First-principles data

Na$_{2}$PmDyTe$_{4}$ (No. 10) was studied in r2SCAN+rVV10, where its distance to the next valence band equals 0.00 eV.
MnCoPd$_{2}$Ni$_{2}$ (No. 10) was studied in r2SCAN, where its bulk modulus equals 171 GPa.